Calculations on Sr2LaZn2As4 (C2/m) with r2SCAN+rVV10 yield a normalized first moment of the occupied As 4s projected density of states about E_F of -10.84 eV, a 4p-projected electron count per As site in the occupied bands of 4.4 and a normalized first moment of the occupied As 4p projected density of states about E_F of -2.64 eV.
With r2SCAN+rVV10, we obtain for PuCuNaTeSe2 (P21/m) a normalized first moment of the occupied Te 5s projected density of states about E_F of -10.94 eV, a 5p-projected electron count per Te site in the occupied bands of 4.5, a normalized first moment of the occupied Te 5p projected density of states about E_F of -2.37 eV, a 4p-projected electron count per Se site in the occupied bands of 4.6 and a normalized first moment of the occupied Se 4p projected density of states about E_F of -2.59 eV.
With r2SCAN+U+rVV10, we obtain for CrIn4Cl7 (C2/m) a normalized first moment of the occupied Cl 3p projected density of states about E_F of -4.10 eV.
Calculations on Mn2Ce2C3 (C2/m) with DFT-r2SCAN yield a normalized first moment of the occupied C 2p projected density of states about E_F of -3.53 eV.
Calculations on MnLa3C3 (Cmcm) with DFT-r2SCAN yield a normalized first moment of the occupied C 2p projected density of states about E_F of -2.54 eV.
With r2SCAN+rVV10, we obtain for Bi2CdEu (I4/mmm) a normalized first moment of the occupied Bi 6s projected density of states about E_F of -11.01 eV, a 6p-projected electron count per Bi site in the occupied bands of 3.6 and a normalized first moment of the occupied Bi 6p projected density of states about E_F of -2.54 eV.
With r2SCAN+rVV10, we obtain for TiSnSe4 (C2/m) a normalized first moment of the occupied Se 4p projected density of states about E_F of -2.36 eV.
Calculations on La4SiTe3 (I4/mmm) with r2SCAN+rVV10 yield a normalized first moment of the occupied Te 5s projected density of states about E_F of -12.08 eV, a 5p-projected electron count per Te site in the occupied bands of 4.4 and a normalized first moment of the occupied Te 5p projected density of states about E_F of -3.83 eV.
With DFT-r2SCAN, we obtain for HfNiBaS3 (P21/m) a normalized first moment of the occupied S 3p projected density of states about E_F of -4.72 eV.
Calculations on TaTi3Ge2C2 (P3m1) with DFT-r2SCAN yield a normalized first moment of the occupied Ge 4p projected density of states about E_F of -3.48 eV, a 2p-projected electron count per C site in the occupied bands of 3.3 and a normalized first moment of the occupied C 2p projected density of states about E_F of -4.09 eV.
With r2SCAN+rVV10, we obtain for CaLaTe2 (P4/mmm) a normalized first moment of the occupied Te 5p projected density of states about E_F of -3.96 eV.
Calculations on La8AsTe4S3 (R-3m) with r2SCAN+rVV10 yield a normalized first moment of the occupied S 3p projected density of states about E_F of -4.70 eV.
With r2SCAN+rVV10, we obtain for La8Sb3As3 (C2) a normalized first moment of the occupied Sb 5p projected density of states about E_F of -2.55 eV, a 4s-projected electron count per As site in the occupied bands of 1.5, a normalized first moment of the occupied As 4s projected density of states about E_F of -10.58 eV, a 4p-projected electron count per As site in the occupied bands of 3.7 and a normalized first moment of the occupied As 4p projected density of states about E_F of -2.69 eV.
With r2SCAN+rVV10, we obtain for Au2BaSiTe4 (I-42m) a normalized first moment of the occupied Te 5s projected density of states about E_F of -11.97 eV, a 5p-projected electron count per Te site in the occupied bands of 4.6 and a normalized first moment of the occupied Te 5p projected density of states about E_F of -3.56 eV.
With r2SCAN+rVV10, we obtain for Cu5Ge2Te7 (C2) a normalized first moment of the occupied Te 5s projected density of states about E_F of -11.69 eV, a 5p-projected electron count per Te site in the occupied bands of 4.4 and a normalized first moment of the occupied Te 5p projected density of states about E_F of -3.29 eV.
With DFT-r2SCAN, we obtain for ytterbium nickel borocarbide (I4/mmm) a normalized first moment of the occupied B 2p projected density of states about E_F of -4.77 eV, a 2p-projected electron count per C site in the occupied bands of 3.3 and a normalized first moment of the occupied C 2p projected density of states about E_F of -4.71 eV.